Calculated properties

r2SCAN gives tetragonal scandium palladium silicide (ScPd2Si2) (space group No. 139) a plasma energy of 5.38 eV, an rms band velocity at the Fermi level of 5.93 ×10⁵ m/s, a ρ0 × λ of 10.6 ×10⁻¹⁶ Ω m², a minimum plasma frequency of 4.40 eV, a maximum Drude plasma frequency of 6.93 eV and a ρ0λ along the best axis of 7.03 ×10⁻¹⁶ Ω m².